DFT results

r²SCAN run on Sc2SiO5 in I41/amd finished: specific heat capacity at constant volume c_V (T = 298 K) = 0.705 J/g·K
r2SCAN+U run on AgFeF5 in C2/c finished: specific heat capacity at constant volume c_V (T = 298 K) = 0.577 J/g·K
r²SCAN run on Mg3Nb2O8 in Cmce finished: specific heat capacity at constant volume c_V (T = 298 K) = 0.617 J/g·K
r²SCAN run on Lu2GeO5 in Pnma finished: specific heat capacity at constant volume c_V (T = 298 K) = 0.303 J/g·K
r²SCAN run on PdInF6 in P-1 finished: specific heat capacity at constant volume c_V (T = 298 K) = 0.503 J/g·K
r²SCAN run on post-perovskite CaSnO3 finished: specific heat capacity at constant volume c_V (T = 298 K) = 0.471 J/g·K
r²SCAN run on YTiO3F in C2/m finished: specific heat capacity at constant volume c_V (T = 298 K) = 0.569 J/g·K
r2SCAN+rVV10 run on BiSb3Se6 in P21/m finished: specific heat capacity at constant volume c_V (T = 298 K) = 0.231 J/g·K
r²SCAN run on BaGe(BO3)2 in R-3 finished: specific heat capacity at constant volume c_V (T = 298 K) = 0.478 J/g·K
r²SCAN run on CsK2PdF5 in P4/mbm finished: specific heat capacity at constant volume c_V (T = 298 K) = 0.492 J/g·K
r²SCAN run on CuAlF6 in R-3 finished: specific heat capacity at constant volume c_V (T = 298 K) = 0.761 J/g·K
r2SCAN+U+rVV10 run on MnF4 in P21/c finished: specific heat capacity at constant volume c_V (T = 298 K) = 0.733 J/g·K
r2SCAN+rVV10 run on Na4SnSe4 in P-421c finished: specific heat capacity at constant volume c_V (T = 298 K) = 0.409 J/g·K
r2SCAN+rVV10 run on K2AgCaBr5 in Cmc21 finished: specific heat capacity at constant volume c_V (T = 298 K) = 0.350 J/g·K
r2SCAN+rVV10 run on Ba3SiS5 in Pnma finished: specific heat capacity at constant volume c_V (T = 298 K) = 0.339 J/g·K
r²SCAN run on CaMoO4 in I41/amd finished: specific heat capacity at constant volume c_V (T = 298 K) = 0.567 J/g·K